First-principles data

r2SCAN run on orthorhombic barium manganese tin antimonide Ba2Mn2SnSb3 [No. 71] finished: formation enthalpy = -0.73 eV per atom
r2SCAN run on rhombohedral lead zirconium oxide PbZrO3 [No. 161] finished: formation enthalpy = -2.71 eV per atom
PBE run on monoclinic Ba2UO2(PO4)2 [No. 12] finished: formation enthalpy = -2.87 eV per atom
r2SCAN run on K2HfO3 [C2/m] finished: formation enthalpy = -2.72 eV per atom
r2SCAN run on tetragonal Ba(N3)F [No. 129] finished: formation enthalpy = -1.41 eV per atom
r2SCAN run on tetragonal LaPt2Hg2 intermetallic [No. 139] finished: formation enthalpy = -0.65 eV per atom
r2SCAN run on rhombohedral Y2Au5In3 intermetallic [No. 166] finished: formation enthalpy = -0.63 eV per atom
r2SCANh run on CuCoO(PO4) [C2/c] finished: formation enthalpy = -1.68 eV per atom
r2SCAN+rVV10 run on monoclinic potassium gold sulfide KAuS2 [No. 12] finished: formation enthalpy = -0.63 eV per atom
r2SCAN+rVV10 run on tetragonal UMnPO [No. 129] finished: formation enthalpy = -1.96 eV per atom
r2SCAN+U run on triclinic potassium manganese oxide KMn6O12 [No. 2] finished: formation enthalpy = -1.88 eV per atom
r2SCAN+rVV10 run on tetragonal indium antimonide In5Sb [No. 111] finished: formation enthalpy = 0.00 eV per atom